DFT results

- Re3VS6Se2 in P3m1: rVV10 conventional cell volume (Z = 1) 227.7 Å³